Computed values

Formula	Symmetry	Method	Theoretical Eg (direct) [eV]	Theoretical Eg^SOC [eV]
TlKTeSe₄	Cm	r2SCAN+rVV10	1.06	0.76